First-principles data

Formula	Space group	Method	Result
GaNbO4	#216	MS-B86bl	volume of the unit cell 605.3 Å³; number of atoms in the cell 24; volume per atom 25.22 Å³
Ba6Mg2In	#69	r²SCAN	volume of the unit cell 1785 Å³; number of atoms in the cell 36; volume per atom 49.58 Å³
Ga2Al2SbP3	#156	GGA-PBEsol	volume of the unit cell 178.2 Å³; number of formula units Z 1; volume per atom 22.27 Å³
AgAlSSe	#9	DFT-LDA	volume of the unit cell (Z = 4) 350.6 Å³
TiSnS2Se2	#156	PET-OMat-S+D3(BJ) (machine-learned potential)	volume of the unit cell (6 atoms) 131.7 Å³; volume per atom 21.96 Å³
InAlTe3	#14	r2SCAN+rVV10	volume of the unit cell 677.7 Å³; number of formula units Z 4
Ba3Sn2O5(OH)4	#12	r²SCAN	volume of the unit cell 434.2 Å³; number of formula units Z 2
cubic perovskite BaTiO3	-	r2SCAN+rVV10	volume of the unit cell 63.15 Å³; number of formula units Z 1
ThIBr	#194	rev-vdW-DF2	volume of the unit cell 394.6 Å³; number of atoms in the cell 12
Co3PdSi4	#146	GFN1-xTB (tight binding)	volume of the unit cell (hexagonal axes, Z = 3) 294.9 Å³
Al3In2As3Sb2	#8	PET-MAD-S 1.6 (machine-learned potential)	volume of the unit cell (20 atoms) 552.5 Å³
ZrFe2Cu	Cmcm	r²SCAN	volume of the unit cell 233.1 Å³; number of atoms in the cell 16
Ru4GeB	#99	optB86b-vdW	volume of the unit cell (6 atoms) 79.17 Å³
Ca2SiO4	Imma	r2SCAN+rVV10	volume of the unit cell (56 atoms) 692.2 Å³
Zr5WZn2	I4/mmm	MS-B86bl	volume of the unit cell 311.0 Å³; number of formula units Z 2
V4Co11Si5	I4/m	r²SCAN	volume of the unit cell 441.6 Å³; number of atoms in the cell 40; volume per atom 11.04 Å³
SbFeCTe	Pmn21	GGA-PBEsol	volume of the unit cell (8 atoms) 150.0 Å³
CdSiP2	#33	r²SCAN	volume of the unit cell (Z = 4) 341.1 Å³
La2Cr3Si	#194	GGA-PBEsol	volume of the unit cell (Z = 2) 219.1 Å³
In5GaTe8	#82	r²SCAN	volume of the unit cell 931.3 Å³; number of formula units Z 2
L21 Ni2TiIn	-	optB86b-vdW	volume of the unit cell (16 atoms) 224.5 Å³
layered LiMoO2	#166	r²SCAN	volume of the unit cell (hexagonal axes, 12 atoms) 106.6 Å³
Mg2AgGaSe4	#121	r²SCAN	volume of the unit cell 408.4 Å³; number of atoms in the cell 16
InAl2GaAsBi3	#6	r²SCAN	volume of the unit cell 248.7 Å³; number of formula units Z 1